When thenardite (Na$_2$SO$_4$) in #70 is calculated with HSE06+D3 (remark: of the electrons alone, at long wavelengths), the refractive index is 1.47 and the Δn is 0.0147. Experimentally, it has a refractive index of 1.477 (at 589 nm, 293 K) and a size of the birefringence of 0.013 (thenardite).
We ran PBE0 on eulytite-type Bi$_4$Ge$_3$O$_{12}$ (remark: of the electrons alone, at long wavelengths) and found that its refractive index is 1.96 and its Δn is 0.000. Experiment gives it a refractive index of 2.15 (298 K).
When columbite MnNb$_2$O$_6$ (at the r2SCAN+rVV10 geometry) is calculated with HSE06 (remark: on the structure from r²SCAN+rVV10, of the electrons alone, at long wavelengths), the refractive index is 2.24 and the Δn is 0.103.